Simulation summary

With HSE06, we obtain for a vacant Al site in monoclinic Y$_{4}$Al$_{2}$O$_{9}$ (4e Wyckoff site, (x, y, z) = (0.09, 0.68, 0.38)) (remark: further charges may be stable) a (+3/+2) level relative to the valence band maximum of 0.81 eV, a (+3/+2) level's depth below the conduction band minimum of 5.31 eV, a (+2/+1) level relative to the valence band maximum of 1.21 eV, a (+2/+1) level's depth below the conduction band minimum of 4.92 eV, a (+1/0) level relative to the valence band maximum of 1.85 eV and a (+1/0) level's depth below the conduction band minimum of 4.27 eV.

Calculations on a Cu antisite on the In site in CuInHfS$_{4}$ in No. 74 with r2SCAN with HSE06 band edges yield a (-1/-2) level relative to the valence band maximum of 1.05 eV and a (-1/-2) level's depth below the conduction band minimum of 0.25 eV.

With HSE06, we obtain for a substitutional Li impurity at the Ca site in Ba$_{2}$CaF$_{6}$ in No. 71 (remark: further charges may be stable) a (+1/0) level relative to the valence band maximum of 0.86 eV, a (+1/0) level's depth below the conduction band minimum of 7.80 eV, a (0/-1) level relative to the valence band maximum of 1.44 eV and a (0/-1) level's depth below the conduction band minimum of 7.22 eV.

Calculations on a vacant Ag site in AgCuHgGeS$_{4}$ in No. 82 with HSE06 yield a (0/-1) level relative to the valence band maximum of 0.04 eV and a (0/-1) level's depth below the conduction band minimum of 0.99 eV.